Calculated properties

r2SCAN+D3(BJ)-ATM predicts that rhombohedral yttrium(III) bromide (YBr3) (No. 148) has a volume of the unit cell (hexagonal axes) of 838.9 Å³, a number of formula units Z of 6 and a volume per atom of 34.96 Å³. r2SCAN+U gives trigonal AgCuRh2O4 (No. 164) a cell volume V (8 atoms) of 94.24 Å³ and a volume per atom of 11.78 Å³. vdW-DF-C09 predicts that tetragonal Ru2Cu (No. 139) has a cell volume of 77.91 Å³, a number of formula units Z of 2 and a volume per atom of 12.98 Å³. r²SCAN gives Ba3Ir2Ga3 (Cmcm) a unit-cell volume (Z = 4) of 865.0 Å³. r2SCAN+rVV10 gives trigonal Mg2Si5C5O4 (No. 156) a unit cell volume (Z = 1) of 157.1 Å³. r²SCAN predicts that monoclinic BeZn4Se2Te3 (No. 8) has a cell volume of 498.1 Å³ and a number of atoms in the cell of 20. r2SCAN0 predicts that alpha-hafnium(IV) fluoride has a unit cell volume (40 atoms) of 470.0 Å³. GGA-PBEsol predicts that V12Ir3Rh (Fm-3) has a unit cell volume (64 atoms) of 845.3 Å³.